DFT results

Crystal & Space group & Case & Theory & 50% thermal conductivity accumulation frequency [cm⁻¹] & 90% thermal conductivity accumulation frequency [cm⁻¹] \\
\hline
VBr3 & P-1 & at 300 K & r2SCAN+U+rVV10 & 38 & 100 \\
yttrium disulfide & C2/m, no. 12 & calculated at 300 K & r²SCAN & 70 & 155 \\
ordered Mg0.75Zn0.25S & P-43m, no. 215 & calculated at 600 K & r²SCAN & 64 & 160 \\
β-moly disilicide & - & calculated at 600 K & r²SCAN & 132 & 291 \\
Bi2OSe2 & P4/nmm, no. 129 & calculated at 300 K & r2SCAN+rVV10 & 54 & 143 \\
half-Heusler HoPtSb & - & calculated at 600 K & r²SCAN & 52 & 130 \\
Bi2CoRuO8 & Cmmm, no. 65 & calculated at 600 K & r2SCAN+U & 67 & 170 \\
indium oxide hydroxide & Pmn21, no. 31 & calculated at 600 K & r²SCAN & 75 & 173 \\